DFT results

Calculations on Re3Ga (space group No. 225) with HISS yield a ν_VRH of 0.357, a polycrystalline P-wave velocity of 5.215 km s⁻¹, a transverse wave speed c_T in a polycrystalline solid of 2.459 km s⁻¹ and an elastic-constant Debye temperature T_D of 339.9 K.